Simulation summary

compound, functional, remark, work of separation [J/m²]
hexagonal Co(10-11) on an orthorhombic Ca2Si(100) substrate, r²SCAN+rVV10, this method failed a lab check: work of separation, 2.13